Simulation summary

When Cu4Hg2Sn2SeSTe6 in Cm is calculated with DFT-r2SCAN, the mixing energy relative to Cu2HgSnSeTe3 and Cu2HgSnSTe3 in the Cm structure is 0.725 meV per atom.